First-principles data

1. Tl₃Y₂ScS₆ (C2/m): r2SCAN+rVV10 formation energy relative to the convex hull 8 meV atom⁻¹, cohesive energy Ec 4.89 eV per atom, crystal density 5.74 g/cm3, DFT+SOC formation energy -1.647 eV per atom
2. magnesium ferrite (P2/m), substitutional Ti impurity at the Fe site, site fraction 1/8: HSE06 hybrid DFT (remark: doubtful: it includes the strain energy of another functional's geometry) energy of substitution -3.86 eV
3. MgZn₄Se₅ (I4̄m2): DFT (PBEsol) elastic Debye temperature θD 262.8 K
4. Na₃CdBiO (Cmcm): r2SCAN+rVV10 compression modulus 31 GPa
5. Bi₂₄PdTe₂₃Se₂₄ (111) surface (P1): r2SCAN+rVV10 (remark: may be polar) specific surface energy 0.36 J/m²
6. BaTa6O16 (Amm2), Ba vacancy, in the growth that favours it most: r2SCAN with HSE06 band edges (remark: By its imaginary polar vibration the perfect crystal would distort at 0 K, and these numbers are for the undistorted form) charge-state +2 formation energy (EF at the VB maximum) 2.73 eV, charge-state +1 formation energy (EF at the VB maximum) 2.82 eV, charge-state -1 formation energy (EF at the VB maximum) 3.05 eV, charge-state -2 formation energy (EF at the VB maximum) 3.41 eV
7. H2SO4 (C2/c): r2SCAN+rVV10 formation energy relative to the convex hull 0.0 meV atom⁻¹, cohesive energy Ec 3.97 eV per atom, crystal density 2.24 g/cm3
8. Zr₆PtAl₂ (P6̄2m): r2SCAN meta-GGA reflectance at 450 nm 59 %, reflectance at 550 nm 53 %, reflectance at 633 nm 53 %, reflectance at 650 nm 53 %
9. ScHfCoSi₂ (C2/m): r2SCAN meta-GGA paramagnetic Curie temperature θp 113 K
10. Sc₅Al₂Te₂ (Cmce): r2SCAN meta-GGA zz component of the Al electric-field-gradient tensor in its principal axis system 0.88 ×10²¹ V/m², EFG asymmetry (Al) 0.30, absolute value of eQV_zz/h at the aluminum nucleus 3.10 MHz, highest nuclear quadrupole resonance frequency of aluminum 0.915 MHz, zz component of the Te electric-field-gradient tensor in its principal axis system -3.89 ×10²¹ V/m², EFG asymmetry (Te) 0.63
11. Sr₃BiO₆ (101̄) surface (P2₁/c), top layer O, then O and O: r2SCAN meta-GGA mean in-plane tensile surface stress 0.3 N/m
12. Ru₃Rh (Pmm2): LAK computed band-gap energy 0.00 eV
13. chalcopyrite cadmium tin diarsenide (110) surface (I4̄2d): r2SCAN meta-GGA r2SCAN E_ads(CH₄, molecular) -0.09 eV
14. Sc₂V₄O₉ (P2/c): r2SCAN+U minimum V–O interatomic distance 1.94 Å, minimum Sc–O interatomic distance 2.02 Å
15. CrIr₂Zn₂ (I4/mmm): r2SCAN meta-GGA (remark: metallic, and in good metals electrons carry most of the heat) K/G 2.24, vl 4.72 km/s, S-wave velocity VS 2.50 km/s, average speed of sound 2.79 km/s, Debye temp. 349 K, κ_min 0.95 W m-1 K-1
16. C₁₂H₇N₃OS (Cc): r2SCAN+rVV10 shifted to the HSE06 gap RI (long-wavelength limit) 1.85, high-frequency dielectric constant 3.42, index of refraction n for 589 nm light 1.92, optical anisotropy Δn in the long-wavelength limit 0.241, birefringence at 589 nm 0.274, Abbe number 16